Calculated properties

CSe2 (space group R-3c, No. 167), at 1 GPa by r²SCAN+D3(BJ) -> volume 26.4 Å³/atom